Q: What does r²SCAN give for GeKMgNaO₄ in Pc?
A: The calculated density is 3.21 g/cm^3, the formation energy ΔE_cp relative to the most competing phases is 13 meV per atom and the cohesive energy E_c is 4.55 eV/atom.

Task: estimate the r²SCAN result for LaPbSn₂ in P4/mmm.
Answer: calculated density 8.47 g/cm^3, formation energy ΔE_cp relative to the most competing phases 9 meV per atom, cohesive energy E_c 3.87 eV/atom and N(E_F) 0.69 per eV per atom

Task: estimate the r²SCAN result for Zr3V2Ge3B in P63/mcm.
Answer: calculated density 6.98 g/cm^3, cohesive energy E_c 5.70 eV/atom and N(E_F) 0.24 per eV per atom

Task: estimate the r²SCAN result for CuGeLi₂ in Fm3̄m.
Answer: calculated density 4.75 g/cm^3, formation energy ΔE_cp relative to the most competing phases 205 meV per atom, cohesive energy E_c 2.85 eV/atom and N(E_F) 0.28 per eV per atom

Q: What does PBE give for GaPV₆ in Pm3̄?
A: The calculated density is 6.48 g/cm^3, the formation energy ΔE_cp relative to the most competing phases is 24 meV per atom, the cohesive energy E_c is 5.20 eV/atom and the N(E_F) is 1.59 per eV per atom.

Task: estimate the r2SCAN+rVV10 result for I₂La₃Te₂ in R3̄m.
Answer: calculated density 5.90 g/cm^3, formation energy ΔE_cp relative to the most competing phases 16 meV per atom, cohesive energy E_c 4.67 eV/atom and N(E_F) 0.78 per eV per atom

Q: What does r²SCAN give for Gd3SnC in Pm-3m?
A: The calculated density is 8.27 g/cm^3, the formation energy ΔE_cp relative to the most competing phases is -84 meV per atom, the cohesive energy E_c is 5.27 eV/atom and the N(E_F) is 0.30 per eV per atom.

When BN (P63/mmc) is measured, the density is 2.2 g/cm³ (hexagonal) and the cohesive energy is 6.6 eV per atom (hexagonal).
Q: What does r2SCAN+rVV10 give for h-BN in P63/mmc?
A: The calculated density is 2.33 g/cm^3, the formation energy ΔE_cp relative to the most competing phases is -1250 meV per atom and the cohesive energy E_c is 6.96 eV/atom.

Q: What does PBE give for In₉Th₇ in Amm2?
A: The calculated density is 9.71 g/cm^3, the formation energy ΔE_cp relative to the most competing phases is 23 meV per atom, the cohesive energy E_c is 4.36 eV/atom and the N(E_F) is 0.75 per eV per atom.

Measurements on ZnI2 (I41/acd) find a cohesive energy of 132 kcal/mol. Measurements on ZnI2 (hexagonal) find a density of 4.74 g/cm³.
Task: estimate the r2SCAN+rVV10 result for zinc(II) iodide in P4̄m2.
Answer: calculated density 4.92 g/cm^3, formation energy ΔE_cp relative to the most competing phases 5 meV per atom and cohesive energy E_c 2.20 eV/atom

In experiments on Ca(H2PO4)2·H2O (P-1), the density is 2.2 g/cm³ (298 K).
Task: estimate the r2SCAN+rVV10 result for Ca(H₂PO₄)₂·H₂O in P1̄.
Answer: calculated density 2.29 g/cm^3, formation energy ΔE_cp relative to the most competing phases 0 meV per atom and cohesive energy E_c 4.66 eV/atom

Q: What does r2SCAN+U give for AuCoO₂ in R3̄m (ISPIN = 1)?
A: The calculated density is 10.88 g/cm^3.

Q: What does r²SCAN give for C₃MgYb in C2/m?
A: The calculated density is 5.73 g/cm^3, the formation energy ΔE_cp relative to the most competing phases is 30 meV per atom, the cohesive energy E_c is 5.46 eV/atom and the N(E_F) is 0.19 per eV per atom.

Q: What does r²SCAN give for HfOs₂Sc₂W in P4/mmm?
A: The calculated density is 13.11 g/cm^3, the formation energy ΔE_cp relative to the most competing phases is 280 meV per atom, the cohesive energy E_c is 6.64 eV/atom and the N(E_F) is 0.56 per eV per atom.

Q: What does r²SCAN give for BeMoTe₂Ti₄ in I4/mcm?
A: The calculated density is 6.83 g/cm^3, the formation energy ΔE_cp relative to the most competing phases is 175 meV per atom, the cohesive energy E_c is 4.42 eV/atom and the N(E_F) is 0.70 per eV per atom.

Q: What does r²SCAN give for NaSrSb in P-62m?
A: The calculated density is 4.03 g/cm^3, the formation energy ΔE_cp relative to the most competing phases is -75 meV per atom and the cohesive energy E_c is 2.84 eV/atom.

Task: estimate the PBE result for NbReNi2B2 in Pmn21.
Answer: calculated density 10.96 g/cm^3, formation energy ΔE_cp relative to the most competing phases 30 meV per atom, cohesive energy E_c 6.58 eV/atom and N(E_F) 0.63 per eV per atom

Task: estimate the r2SCAN+rVV10 result for BrEuI in Pnma.
Answer: calculated density 6.22 g/cm^3, formation energy ΔE_cp relative to the most competing phases -31 meV per atom and cohesive energy E_c 3.90 eV/atom

Q: What does r²SCAN give for Ag₃Br₂RbSe in Cmme?
A: The calculated density is 5.30 g/cm^3, the formation energy ΔE_cp relative to the most competing phases is 91 meV per atom and the cohesive energy E_c is 2.75 eV/atom.

Q: What does r²SCAN give for AgAs₂CsPd in P2₁/m?
A: The calculated density is 5.42 g/cm^3, the cohesive energy E_c is 2.95 eV/atom and the N(E_F) is 0.19 per eV per atom.

Q: What does r²SCAN give for Ag₂Ra in Fd3̄m?
A: The calculated density is 8.83 g/cm^3, the formation energy ΔE_cp relative to the most competing phases is 175 meV per atom, the cohesive energy E_c is 2.46 eV/atom and the N(E_F) is 0.28 per eV per atom.

Measurements on GaNb3 (Pm-3n) find a = 5.17 Å (arc-melted, annealed).
Task: estimate the r²SCAN result for A15 GaNb₃.
Answer: calculated density 8.415 g/cm^3, mean nearest-neighbour (NN) spacing 2.657 Å, a 5.162 Å and Nb-site bond length averaged over the 14 nearest neighbours 2.999 Å

Q: What does r²SCAN give for In₅IrLa in P4/mmm?
A: The calculated density is 8.87 g/cm^3, the formation energy ΔE_cp relative to the most competing phases is -37 meV per atom, the cohesive energy E_c is 3.83 eV/atom and the N(E_F) is 0.33 per eV per atom.

Q: What does r2SCAN+rVV10 give for quadruple perovskite Bi₂CdCl₁₂Cs₄?
A: The calculated density is 4.08 g/cm^3, the formation energy ΔE_cp relative to the most competing phases is -1 meV per atom and the cohesive energy E_c is 3.15 eV/atom.